Calculations on tetragonal Ba3CaSe4 [P4/mmm] with r2SCAN+rVV10 shifted to the HSE06 gap yield a computed absorption onset energy minus bandgap of 0.24 eV, a direct absorption edge (α = 10 μm⁻¹) of 3.45 eV, a coefficient of direct absorption for 589 nm light of 0.00 per μm and a limiting efficiency of a 0.5-micrometre-thick solar cell based on the direct absorption spectrum of 5.3 %.
With r2SCAN shifted to the HSE06 gap, we obtain for monoclinic Cu3InS4Ti [P2_1/m] a computed absorption onset energy minus bandgap of 0.40 eV, a direct absorption edge (α = 10 μm⁻¹) of 2.81 eV, a coefficient of direct absorption for 589 nm light of 0.00 per μm and a limiting efficiency of a 0.5-micrometre-thick solar cell based on the direct absorption spectrum of 8.7 %.
With r2SCAN+U+rVV10 shifted to the HSE06 gap, we obtain for trigonal Cl6CsMoTl [P312] a computed absorption onset energy minus bandgap of 0.00 eV, a direct absorption edge (α = 10 μm⁻¹) of 1.27 eV, a coefficient of direct absorption for 589 nm light of 1.6 per μm and a limiting efficiency of a 0.5-micrometre-thick solar cell based on the direct absorption spectrum of 24.3 %.
Calculations on orthorhombic Mg5P4Rb2 [Cmcm] with r2SCAN shifted to the HSE06 gap yield a computed absorption onset energy minus bandgap of 0.07 eV, a direct absorption edge (α = 10 μm⁻¹) of 3.40 eV, a coefficient of direct absorption for 589 nm light of 0.00 per μm and a limiting efficiency of a 0.5-micrometre-thick solar cell based on the direct absorption spectrum of 7.3 %.
With r2SCAN+U shifted to the HSE06 gap, we obtain for rhombohedral B2MoO6Pb [R-3] a computed absorption onset energy minus bandgap of 0.32 eV, a direct absorption edge (α = 10 μm⁻¹) of 4.16 eV, a coefficient of direct absorption for 589 nm light of 6.4 per μm and a limiting efficiency of a 0.5-micrometre-thick solar cell based on the direct absorption spectrum of 16.7 %.
With r2SCAN shifted to the HSE06 gap, we obtain for monoclinic CdF7K3 [Cm] a computed absorption onset energy minus bandgap of 0.03 eV, a direct absorption edge (α = 10 μm⁻¹) of 4.67 eV, a coefficient of direct absorption for 589 nm light of 0.00 per μm and a limiting efficiency of a 0.5-micrometre-thick solar cell based on the direct absorption spectrum of 3.7 %.
With r2SCAN+rVV10 shifted to the HSE06 gap, we obtain for rhombohedral Rb3Se8Sm3Zr [R-3m] (remark: 4f levels left out) a computed absorption onset energy minus bandgap of 0.28 eV, a direct absorption edge (α = 10 μm⁻¹) of 3.00 eV, a coefficient of direct absorption for 589 nm light of 0.00 per μm and a limiting efficiency of a 0.5-micrometre-thick solar cell based on the direct absorption spectrum of 12.2 %.
Calculations on monoclinic AuBr2ClRb [C2/m] with r2SCAN+rVV10 shifted to the HSE06 gap yield a computed absorption onset energy minus bandgap of 0.09 eV, a coefficient of direct absorption for 589 nm light of 39 per μm and a limiting efficiency of a 0.5-micrometre-thick solar cell based on the direct absorption spectrum of 21.2 %.
Calculations on BiHgInS4 [Imma] with r2SCAN+rVV10 shifted to the HSE06 gap yield a computed absorption onset energy minus bandgap of 0.95 eV, a direct absorption edge (α = 10 μm⁻¹) of 2.47 eV, a coefficient of direct absorption for 589 nm light of 4.7 per μm and a limiting efficiency of a 0.5-micrometre-thick solar cell based on the direct absorption spectrum of 11.1 %.
With r2SCAN+rVV10 shifted to the HSE06 gap, we obtain for CsAmI3 [Cmcm] a computed absorption onset energy minus bandgap of 0.07 eV, a direct absorption edge (α = 10 μm⁻¹) of 3.20 eV, a coefficient of direct absorption for 589 nm light of 0.30 per μm and a limiting efficiency of a 0.5-micrometre-thick solar cell based on the direct absorption spectrum of 19.0 %.
With r2SCAN+rVV10 shifted to the HSE06 gap, we obtain for Rb2DyYTe4 [P2/m] (remark: 4f levels left out) a computed absorption onset energy minus bandgap of 0.93 eV, a direct absorption edge (α = 10 μm⁻¹) of 2.95 eV, a coefficient of direct absorption for 589 nm light of 0.00 per μm and a limiting efficiency of a 0.5-micrometre-thick solar cell based on the direct absorption spectrum of 3.8 %.
Calculations on orthorhombic CrGaMgS4 [Imma] with r2SCAN shifted to the HSE06 gap yield a computed absorption onset energy minus bandgap of 0.55 eV, a direct absorption edge (α = 10 μm⁻¹) of 3.15 eV, a coefficient of direct absorption for 589 nm light of 0.00 per μm and a limiting efficiency of a 0.5-micrometre-thick solar cell based on the direct absorption spectrum of 5.8 %.
With r2SCAN+rVV10 shifted to the HSE06 gap, we obtain for triclinic C17H14Cl2N2O2 [P-1] a computed absorption onset energy minus bandgap of 0.16 eV, a direct absorption edge (α = 10 μm⁻¹) of 2.25 eV, a coefficient of direct absorption for 589 nm light of 0.00 per μm and a limiting efficiency of a 0.5-micrometre-thick solar cell based on the direct absorption spectrum of 17.1 %.
Calculations on orthorhombic Br2FeO2Tl [Pmm2] with r2SCAN+U+rVV10 shifted to the HSE06 gap yield a computed absorption onset energy minus bandgap of 0.33 eV, a direct absorption edge (α = 10 μm⁻¹) of 2.96 eV, a coefficient of direct absorption for 589 nm light of 0.00 per μm and a limiting efficiency of a 0.5-micrometre-thick solar cell based on the direct absorption spectrum of 7.3 %.
Calculations on orthorhombic Bi4O4Se3 [Amm2] with r2SCAN shifted to the HSE06 gap yield a computed absorption onset energy minus bandgap of 0.91 eV, a direct absorption edge (α = 10 μm⁻¹) of 2.41 eV, a coefficient of direct absorption for 589 nm light of 0.48 per μm and a limiting efficiency of a 0.5-micrometre-thick solar cell based on the direct absorption spectrum of 11.3 %.
Calculations on BaMnSe3 [C2/c] with r2SCAN+rVV10 shifted to the HSE06 gap yield a computed absorption onset energy minus bandgap of 0.04 eV, a direct absorption edge (α = 10 μm⁻¹) of 0.98 eV, a coefficient of direct absorption for 589 nm light of 48 per μm and a limiting efficiency of a 0.5-micrometre-thick solar cell based on the direct absorption spectrum of 1.0 %.
Calculations on monoclinic Ag2CuF4 [C2/m] with r2SCAN shifted to the HSE06 gap yield a computed absorption onset energy minus bandgap of 0.43 eV, a direct absorption edge (α = 10 μm⁻¹) of 3.44 eV, a coefficient of direct absorption for 589 nm light of 0.00 per μm and a limiting efficiency of a 0.5-micrometre-thick solar cell based on the direct absorption spectrum of 4.6 %.
With r2SCAN+U shifted to the HSE06 gap, we obtain for monoclinic Co3O13P3Sr [P2_1/m] a computed absorption onset energy minus bandgap of 0.03 eV, a direct absorption edge (α = 10 μm⁻¹) of 2.77 eV, a coefficient of direct absorption for 589 nm light of 0.00 per μm and a limiting efficiency of a 0.5-micrometre-thick solar cell based on the direct absorption spectrum of 14.0 %.
Calculations on tetragonal Cl5ORb2Re [I4mm] with r2SCAN+rVV10 shifted to the HSE06 gap yield a computed absorption onset energy minus bandgap of 1.81 eV, a direct absorption edge (α = 10 μm⁻¹) of 4.24 eV, a coefficient of direct absorption for 589 nm light of 0.00 per μm and a limiting efficiency of a 0.5-micrometre-thick solar cell based on the direct absorption spectrum of 4.1 %.
Calculations on triclinic C17H11NO [P-1] with r2SCAN+rVV10 shifted to the HSE06 gap yield a computed absorption onset energy minus bandgap of 0.05 eV, a direct absorption edge (α = 10 μm⁻¹) of 2.99 eV, a coefficient of direct absorption for 589 nm light of 0.00 per μm and a limiting efficiency of a 0.5-micrometre-thick solar cell based on the direct absorption spectrum of 5.5 %.
Calculations on monoclinic CrCu3O16P4 [Pm] with r2SCAN shifted to the HSE06 gap yield a computed absorption onset energy minus bandgap of 0.27 eV, a direct absorption edge (α = 10 μm⁻¹) of 1.82 eV, a coefficient of direct absorption for 589 nm light of 19 per μm and a limiting efficiency of a 0.5-micrometre-thick solar cell based on the direct absorption spectrum of 24.1 %.
With r2SCAN+U shifted to the HSE06 gap, we obtain for rhombohedral Fe3Ni2O24P6W [R3] a computed absorption onset energy minus bandgap of 0.20 eV, a direct absorption edge (α = 10 μm⁻¹) of 3.34 eV, a coefficient of direct absorption for 589 nm light of 0.53 per μm and a limiting efficiency of a 0.5-micrometre-thick solar cell based on the direct absorption spectrum of 8.5 %.
With r2SCAN shifted to the HSE06 gap, we obtain for monoclinic Ca2CeN4Zr [P2/m] a computed absorption onset energy minus bandgap of 0.13 eV, a direct absorption edge (α = 10 μm⁻¹) of 2.32 eV, a coefficient of direct absorption for 589 nm light of 3.2 per μm and a limiting efficiency of a 0.5-micrometre-thick solar cell based on the direct absorption spectrum of 23.1 %.
Calculations on orthorhombic Pd3S8V2 [Pbam] with r2SCAN shifted to the HSE06 gap yield a computed absorption onset energy minus bandgap of 0.11 eV, a direct absorption edge (α = 10 μm⁻¹) of 1.26 eV, a coefficient of direct absorption for 589 nm light of 28 per μm and a limiting efficiency of a 0.5-micrometre-thick solar cell based on the direct absorption spectrum of 29.1 %.
With r2SCAN shifted to the HSE06 gap, we obtain for orthorhombic MgS4TiY [Imma] a computed absorption onset energy minus bandgap of 0.41 eV, a direct absorption edge (α = 10 μm⁻¹) of 2.19 eV, a coefficient of direct absorption for 589 nm light of 0.00 per μm and a limiting efficiency of a 0.5-micrometre-thick solar cell based on the direct absorption spectrum of 13.6 %.
With r2SCAN shifted to the HSE06 gap, we obtain for monoclinic Na3S4U [P2/c] a computed absorption onset energy minus bandgap of 0.49 eV, a direct absorption edge (α = 10 μm⁻¹) of 3.33 eV, a coefficient of direct absorption for 589 nm light of 0.00 per μm and a limiting efficiency of a 0.5-micrometre-thick solar cell based on the direct absorption spectrum of 4.5 %.
With r2SCAN shifted to the HSE06 gap, we obtain for tetragonal Ca2CuFeO3Se [P4/nmm] a computed absorption onset energy minus bandgap of 0.18 eV, a direct absorption edge (α = 10 μm⁻¹) of 3.58 eV, a coefficient of direct absorption for 589 nm light of 0.00 per μm and a limiting efficiency of a 0.5-micrometre-thick solar cell based on the direct absorption spectrum of 13.3 %.
With r2SCAN shifted to the HSE06 gap+SOC, we obtain for tetragonal Bi2Hf2PdRu [I-42d] a computed absorption onset energy minus bandgap of 0.09 eV, a direct absorption edge (α = 10 μm⁻¹) of 1.59 eV, a coefficient of direct absorption for 589 nm light of 32 per μm and a limiting efficiency of a 0.5-micrometre-thick solar cell based on the direct absorption spectrum of 17.4 %.
With r2SCAN shifted to the HSE06 gap, we obtain for trigonal CeCu2P2 [P-3m1] a computed absorption onset energy minus bandgap of 0.24 eV, a direct absorption edge (α = 10 μm⁻¹) of 1.26 eV, a coefficient of direct absorption for 589 nm light of 100 per μm and a limiting efficiency of a 0.5-micrometre-thick solar cell based on the direct absorption spectrum of 24.3 %.
With r2SCAN+rVV10 shifted to the HSE06 gap, we obtain for rhombohedral ZIS [R3m] a computed absorption onset energy minus bandgap of 0.60 eV, a direct absorption edge (α = 10 μm⁻¹) of 2.51 eV, a coefficient of direct absorption for 589 nm light of 3.6 per μm and a limiting efficiency of a 0.5-micrometre-thick solar cell based on the direct absorption spectrum of 24.5 %.
Calculations on monoclinic magnesium manganite [Cc] with r2SCAN+U shifted to the HSE06 gap yield a computed absorption onset energy minus bandgap of 0.23 eV, a direct absorption edge (α = 10 μm⁻¹) of 3.12 eV, a coefficient of direct absorption for 589 nm light of 0.00 per μm and a limiting efficiency of a 0.5-micrometre-thick solar cell based on the direct absorption spectrum of 12.2 %.
With r2SCAN+U shifted to the HSE06 gap, we obtain for CsK2CrO4 [I-42m] a computed absorption onset energy minus bandgap of 0.31 eV, a direct absorption edge (α = 10 μm⁻¹) of 4.96 eV, a coefficient of direct absorption for 589 nm light of 0.00 per μm and a limiting efficiency of a 0.5-micrometre-thick solar cell based on the direct absorption spectrum of 1.9 %.